Simulation summary

4H-Ge, positive charge carriers (holes) by r2SCAN+SOC (remark: The undoped crystal's own electrons and holes change the coefficient by 10 μV/K or more up to 10¹⁸ per cm³ at 300 K, up to 10¹⁹ at 600 K and up to 10²⁰ at 900 K, and the second set's often at heavier doping and lower temperature too. Those values, of which some even have their sign reversed, hang on the gap, and on giving electrons and holes the same relaxation time. r2SCAN usually makes a gap too narrow) → thermopower at 300 K for a doping level of 1e+18 cm⁻³ 300 μV/K, thermopower at 300 K for a doping level of 1e+19 cm⁻³ 176 μV/K, thermopower at 300 K for a doping level of 1e+20 cm⁻³ 68 μV/K
rhombohedral SrSn2As2 (space group R-3m), conduction electrons by HSE06+SOC → thermopower at 300 K for a doping level of 1e+18 cm⁻³ -156 μV/K, thermopower at 300 K for a doping level of 1e+19 cm⁻³ -261 μV/K, thermopower at 300 K for a doping level of 1e+20 cm⁻³ -144 μV/K, thermopower at 300 K for a doping level of 1e+21 cm⁻³ -32 μV/K
monoclinic AgPSe3F6 (space group C2/m), positive charge carriers (holes) by HSE06+SOC → thermopower at 300 K for a doping level of 1e+18 cm⁻³ 634 μV/K, thermopower at 300 K for a doping level of 1e+19 cm⁻³ 437 μV/K, thermopower at 300 K for a doping level of 1e+20 cm⁻³ 246 μV/K, thermopower at 300 K for a doping level of 1e+21 cm⁻³ 87 μV/K
monoclinic Sm4N2S3 (space group C2/m), positive charge carriers (holes) by HSE06 → thermopower at 300 K for a doping level of 1e+18 cm⁻³ 502 μV/K, thermopower at 300 K for a doping level of 1e+19 cm⁻³ 307 μV/K, thermopower at 300 K for a doping level of 1e+20 cm⁻³ 136 μV/K, thermopower at 300 K for a doping level of 1e+21 cm⁻³ 30 μV/K